Simulation summary

Compound  Space group  Case  Theory  Wavenumber below which modes carry 50% of the heat in a polycrystal with 100 nm grains [cm-1]  Wavenumber below which modes carry 90% of the heat in a polycrystal with 100 nm grains [cm-1]
TiCr5Ga2  P-4m2  at 300 K  DFT (r2SCAN)  120  212
CuCrSbO6  P42nm  at 600 K  r2SCAN+U  108  273
Be2GeSiN4  I-4  at 300 K  DFT (r2SCAN)  188  513
NaLi2LaP2  P-3m1  at 300 K  DFT (r2SCAN)  68  208
Mg3SeS2  Immm  at 600 K  DFT (r2SCAN)  96  238
NbPtGa  F-43m  at 300 K  DFT (r2SCAN)  95  174
Ca2MgRuO6  P21/c  at 300 K  DFT (r2SCAN)  91  240
Cu3MnSe2S2  C2  at 300 K  DFT (r2SCAN)  41  103
MoSBr  F-43m  at 300 K  DFT (r2SCAN)  59  106
CuGaS2 (copper gallium sulfide)  Pmn21  at 300 K  DFT (r2SCAN)  51  120
Ba2Bi2O7  Imma  at 300 K  DFT (r2SCAN)  63  250
ScPS4 (scandium thiophosphate)  P-1  at 300 K  r2SCAN+rVV10  53  153
half-Heusler TiCoSb  F-43m  at 600 K  DFT (r2SCAN)  102  222
AgIn4AlTe8  P-42m  at 600 K  r2SCAN+rVV10  28  56
K2Zn2Be2Si3O11  Imma  at 300 K  DFT (r2SCAN)  70  353
Ca2(BO3)Cl  P21/c  at 300 K  DFT (r2SCAN)  79  196
La2SiO4(CN2)  P21/c  at 300 K  DFT (r2SCAN)  59  311
Ni2P5O15  P2/c  at 300 K  r2SCAN+U  68  188
KMgBO3  P213  at 600 K  DFT (r2SCAN)  67  186
Bi4In2S9  P-3c1  at 300 K  r2SCAN+rVV10  36  141
CuRhSnSe4  Imma  at 600 K  DFT (r2SCAN)  43  108
InGaAlSb3  Imm2  at 300 K  r2SCAN+rVV10  53  111
FeV(PO4)2F2  P-1  at 300 K  r2SCAN+U  92  338
MgFe2PdO6  R3  at 300 K  r2SCAN+U  110  219
SrLu2O4  Cmcm  at 300 K  DFT (r2SCAN)  96  188
ZnMoO4 (zinc molybdate)  P21/c  at 300 K  DFT (r2SCAN)  49  195
MgS2  Pa-3  at 600 K  DFT (r2SCAN)  111  218
MnO(SeO4)  C2/c  at 300 K  r2SCAN+U  93  396
Lu2MnSe4  Fd-3m  at 600 K  r2SCAN+rVV10  38  95
DyAlO3  Pnma  at 600 K  DFT (r2SCAN)  84  484
LiVO(PO4) (lithium vanadyl phosphate)  Pnma  at 300 K  r2SCAN+U  93  373
MgGeN2 (magnesium germanium nitride)  I-42d  at 600 K  DFT (r2SCAN)  141  305